{"formula": "Tl3CO3F (10-11)", "sg": "No. 176", "xc": "r2SCAN+rVV10", "surface electron affinity at the semilocal level [eV]": 2.76, "surface ionisation energy I at the semilocal level [eV]": 5.62}
{"formula": "CdBi9Ca4SbO30 (0001)", "sg": "No. 143", "xc": "r2SCAN+rVV10", "surface electron affinity at the semilocal level [eV]": 6.71, "surface ionisation energy I at the semilocal level [eV]": 8.07}